Calculated properties

r2SCAN+rVV10 with HSE06 band edges predicts that ZnSb2O6(101) covered by NdPt2(111) (remark: this method failed a lab check: a barrier's change between two metals on one substrate; 4f levels left out) has an n-type Schottky barrier of -0.35 eV and a p-type Schottky barrier of 3.16 eV. r2SCAN with HSE06 band edges predicts that a TaRh3/Si(100) stack (remark: this method failed its lab check) has an n-type Schottky barrier of 0.53 eV and a p-type Schottky barrier of 0.59 eV. r2SCAN+rVV10 with HSE06 band edges gives AlGaN2(100) [wurtzite (11-20)] covered by Ta5Si3(101) (remark: this method failed a lab check: a barrier's change between two metals on one substrate) an n-type Schottky barrier of 1.85 eV and a p-type Schottky barrier of 2.54 eV. r2SCAN+rVV10 with HSE06 band edges gives Fm-3m Ca(100) on Pnma Ca2Sn(001) (remark: this method failed a lab check: a barrier's change between two metals on one substrate) an n-type Schottky barrier of 0.386 eV and a p-type Schottky barrier of -0.00631 eV. r2SCAN with HSE06 band edges predicts that a TaMoN/3C-SiC(110) stack (remark: this method failed its lab check) has an n-type Schottky barrier of 0.18 eV and a p-type Schottky barrier of 2.04 eV. r2SCAN+rVV10 with HSE06 band edges gives BeTe(100) covered by PdCu3(100) (remark: this method failed a lab check: a barrier's change between two metals on one substrate) an n-type Schottky barrier of 1.68 eV and a p-type Schottky barrier of 0.699 eV. r2SCAN+rVV10 with HSE06 band edges predicts that Bi2O2S(021) covered by Pt2Si(101) (remark: this method failed a lab check: a barrier's change between two metals on one substrate) has an n-type Schottky barrier of -0.0261 eV and a p-type Schottky barrier of 1.36 eV. r2SCAN+rVV10 with HSE06 band edges gives BaGeO3(001) covered by Ta(110), coincidence cell 2 (remark: this method failed a lab check: a barrier's change between two metals on one substrate) an n-type Schottky barrier of 0.300 eV and a p-type Schottky barrier of 5.21 eV. r2SCAN with HSE06 band edges predicts that a ZrGa/GaN(0001) stack (remark: this method failed its lab check) has an n-type Schottky barrier of 0.71 eV and a p-type Schottky barrier of 2.44 eV. r2SCAN+rVV10 with HSE06 band edges gives cubic ZnS(110) covered by V2AlC(0001), coincidence cell 3 (remark: this method failed a lab check: a barrier's change between two metals on one substrate) an n-type Schottky barrier of 0.812 eV and a p-type Schottky barrier of 2.59 eV. r2SCAN with HSE06 band edges predicts that a WSi2/Cd2SeTe(001) stack (remark: this method failed a lab check: a barrier's change between two contacts on one III–V crystal; this method failed a lab check: a barrier's change between two nitrides or other such compounds on Si or Ge) has an n-type Schottky barrier of 0.0847 eV and a p-type Schottky barrier of 1.01 eV. r2SCAN with HSE06 band edges predicts that a NiSi/Si(100) stack, with N segregation (remark: this method failed its lab check) has an n-type Schottky barrier of 0.55 eV and a p-type Schottky barrier of 0.57 eV. r2SCAN with HSE06 band edges gives a TaCr2/SiGe(100) stack (remark: this method failed its lab check) an n-type Schottky barrier of 0.62 eV and a p-type Schottky barrier of 0.42 eV. r2SCAN+rVV10 with HSE06 band edges gives Pm-3m YbPd(110) on F-43m CdSe(110) (remark: this method failed a lab check: a barrier's change between two metals on one substrate) an n-type Schottky barrier of -0.233 eV and a p-type Schottky barrier of 1.62 eV. r2SCAN+rVV10 with HSE06 band edges gives 1L MoSSe (S side down) on a Tl(0001) electrode (remark: this method failed a lab check: a barrier's change between two contacts, against spectra) an n-type Schottky barrier of 0.176 eV and a p-type Schottky barrier of 1.77 eV. r2SCAN with HSE06 band edges gives a RhSn/4H-SiC(0001) stack (remark: this method failed its lab check) an n-type Schottky barrier of 1.40 eV and a p-type Schottky barrier of 1.73 eV.